First-principles data

HISS+SOC predicts that monoclinic CdCu2GeTeSSe2 (space group Cm) has a unit cell volume (Z = 2) of 375.6 Å³ and a volume per atom of 23.47 Å³.